Simulation summary

We ran r²SCAN on Mg2Fe3Sb in R-3m and found that its intraband plasma frequency is 2.60 eV, its Fermi velocity vF (rms) is 2.41 ×10⁵ m/s, its ρ0 × λ is 19.2 ×10⁻¹⁶ Ω m², its lowest Drude plasma frequency is 2.50 eV, its plasma frequency along the direction where it is highest is 2.65 eV and its electrical resistivity times electron mean free path (ρ·λ) for transport along the best axis is 18.6 ×10⁻¹⁶ Ω m².
When Ba6IrCu in R-3 is calculated with r²SCAN, the intraband plasma frequency is 1.94 eV, the Fermi velocity vF (rms) is 2.92 ×10⁵ m/s, the ρ0 × λ is 42.4 ×10⁻¹⁶ Ω m², the lowest Drude plasma frequency is 1.73 eV, the plasma frequency along the direction where it is highest is 2.29 eV and the electrical resistivity times electron mean free path (ρ·λ) for transport along the best axis is 31.0 ×10⁻¹⁶ Ω m².
When Ba3PaO6 in R-3 is calculated with r²SCAN, the intraband plasma frequency is 0.40 eV, the Fermi velocity vF (rms) is 0.51 ×10⁵ m/s, the ρ0 × λ is 166 ×10⁻¹⁶ Ω m², the lowest Drude plasma frequency is 0.39 eV, the plasma frequency along the direction where it is highest is 0.40 eV and the electrical resistivity times electron mean free path (ρ·λ) for transport along the best axis is 160 ×10⁻¹⁶ Ω m².
When Hg6As2Br2Cl in P-1 is calculated with r²SCAN+rVV10, the intraband plasma frequency is 3.80 eV, the Fermi velocity vF (rms) is 11.8 ×10⁵ m/s, the ρ0 × λ is 43.6 ×10⁻¹⁶ Ω m², the lowest Drude plasma frequency is 0.63 eV, the plasma frequency along the direction where it is highest is 6.40 eV and the electrical resistivity times electron mean free path (ρ·λ) for transport along the best axis is 15.8 ×10⁻¹⁶ Ω m².